DFT results

[r²SCAN with spin–orbit coupling] C5H3AgBrNO3S in C2/c, #15: valence-band spin splitting Δv = 0.00 meV, linear spin-splitting coefficient for holes = 0.00 eV Å, conduction-band spin splitting Δc = 0.00 meV, SOC-induced spin-splitting parameter α (conduction band) = 0.00 eV Å